With r²SCAN, we obtain for WFe3O6 (P-1) a magnetic moment per formula unit of 0.00 μB.
With r²SCAN, we obtain for ScIrB4 (P-6m2) a magnetic moment of 0.00 μB per formula unit.
Calculations on Ga3ZnON3 (P1) with r2SCAN+rVV10 yield a net moment of 0.00 μB/formula unit.
Calculations on URe2 (Cmcm) with PBE yield a total spin moment of 0.34 μB/formula unit.
Calculations on Na6CuPd2O6 (Immm) with r²SCAN (remark: the magnetic order is undecided) yield a net magnetic moment of 1.00 μB/formula unit.
With r²SCAN, we obtain for Ni5Ti4Sb5 (I-4) a magnetic moment of 0.00 μB per formula unit.
With HSE06, we obtain for Ca2Te7O16 (C2) a magnetic moment per formula unit of 0.00 μB.
Calculations on SbNiF6 (R-3) with HSE06 (remark: another spin order may be lower) yield a net moment per formula unit of 1.00 μB.
With r²SCAN, we obtain for InAuO2 (P63/mmc) a magnetic moment of 0.00 μB per formula unit.
With r²SCAN, we obtain for InNiPr (P-62m) (remark: 4f moments left out) a net magnetisation per formula unit of 0.00 μB.
With r²SCAN, we obtain for Be2IrSr (R-3m) a magnetic moment per formula unit of 0.00 μB.
Calculations on Nb3CoSe6 (P6322) with r²SCAN yield a magnetic moment of 0.00 μB/formula unit.
Calculations on OsYCa2O6 (P21/c) with r²SCAN yield a net magnetic moment of 0.00 μB per formula unit.
Calculations on Sn2ZnAu2Cu2Ni2Ba (R-3m) with r²SCAN yield a total magnetic moment of 0.00 μB/formula unit.
Calculations on Ru3CaB2 (P6/mmm) with r²SCAN (remark: the magnetic order is undecided) yield a total magnetic moment of 1.6 μB per formula unit.
With r2SCAN+rVV10, we obtain for AgBaPoF (P4/nmm) a magnetic moment of 0.00 μB per formula unit.
With LDA, we obtain for IrRbCsClBr5 (Imm2) (remark: doubtful: the smearing may have much effect on the result) a magnetic moment of 0.00 μB/formula unit.
Calculations on Sc8N5 (R-3m) with r²SCAN yield a total magnetic moment of 0.00 μB/formula unit.
Calculations on OsWKO6 (P312) with PBEsol (remark: doubtful: two programs disagree under PBEsol; another spin order may be lower) yield a net magnetic moment of 2.93 μB per formula unit.
With r²SCAN, we obtain for AlGaMg14 (P-6m2) a total magnetic moment of 0.00 μB/formula unit.
With r²SCAN, we obtain for Sc3Rh4Al (P4/nmm) a net magnetisation per formula unit of 0.00 μB.
Calculations on thorium nitride fluoride (R-3m) with r²SCAN yield a net moment per formula unit of 0.00 μB.
Calculations on Hf2V3Ga (R-3m) with r²SCAN yield a total spin moment per formula unit of 1.41 μB.
With r²SCAN, we obtain for bismuth(III) phosphate (I41/amd) a net moment of 0.00 μB/formula unit.
With r²SCAN, we obtain for LaMnSnO (P4/nmm) a magnetic moment per formula unit of 0.00 μB.
Calculations on FePt2Pd (Pmmm) with PBE (remark: another spin order may be lower) yield a total spin moment per formula unit of 3.82 μB.
Calculations on Ca2MnFeO5 (Ima2) with r2SCAN+U yield a total magnetic moment per formula unit of 0.00 μB.
Calculations on rhombohedral dichromium trisulfide with r²SCAN yield a total magnetic moment of 0.00 μB per formula unit.
With r2SCAN+rVV10, we obtain for caesium aluminate (Fd-3m) a magnetic moment of 0.00 μB/formula unit.
With r²SCAN, we obtain for MoW2N5 (P63/mmc) (remark: the magnetic order is undecided) a net moment of 0.00 μB/formula unit.
With r2SCAN+rVV10, we obtain for Ga4NiCo2Ir (R-3m) (remark: other calculations of this phase find no net moment) a magnetic moment per formula unit of 2.13 μB.
Calculations on PdFe2MnB2 (Cmm2) with PBEsol (remark: another spin order may be lower) yield a magnetic moment per formula unit of 4.98 μB.